At the LDA level, W2Al3 in I4/mmm shows a unit cell volume (Z = 2) of 149.6 Å³ and a volume per atom of 14.96 Å³.
At the r2SCAN level, MgAl2B28 in P1 shows a unit cell volume (62 atoms) of 485.5 Å³.
According to r²SCAN+rVV10, Li2CdSiTe4 in I-4 has a unit cell volume (Z = 2) of 489.9 Å³.
At the r2SCAN level, rhodium trifluoride (RhF3) in R-3c shows a unit cell volume (hexagonal axes, 24 atoms) of 281.0 Å³.
At the r2SCAN level, LiLuS2 in R-3m shows a unit cell volume (hexagonal axes) of 232.0 Å³ and a number of formula units Z of 3.
According to r2SCAN, TiZn2Si in P4/mmm has a unit cell volume (Z = 1) of 56.08 Å³.
At the PBEsol level, LaYB6C6 in R3m shows a unit cell volume (hexagonal axes) of 405.9 Å³ and a number of atoms in the cell of 42.
At the PBEsol level, Sc2Ti4C3 in C2/m shows a unit cell volume of 254.4 Å³ and a number of formula units Z of 2.
At the r2SCAN level, CaYCu4Si4 in P4/mmm shows a unit cell volume of 157.6 Å³, a number of formula units Z of 1 and a volume per atom of 15.76 Å³.
At the r²SCAN+U level, Ba2CoO3(O2) in Cmcm shows a unit cell volume (Z = 4) of 479.4 Å³.
According to PBE, VFeRu2 in Fm-3m has a unit cell volume of 214.6 Å³ and a number of atoms in the cell of 16.
At the r2SCAN level, NiIr2 in Pnma shows a unit cell volume (Z = 4) of 158.0 Å³.
According to r2SCAN, ThPd2Zn9 in I41/amd has a unit cell volume (Z = 4) of 756.5 Å³.
According to HSE06, Al4CN2O in I-42m has a unit cell volume of 172.2 Å³ and a number of atoms in the cell of 16.
At the r²SCAN-L level, D023 ZrAl3 in I4/mmm shows a unit cell volume (Z = 4) of 273.8 Å³.
At the r2SCAN level, Y8C4Bi in C2/m shows a unit cell volume of 578.1 Å³, a number of formula units Z of 2 and a volume per atom of 22.23 Å³.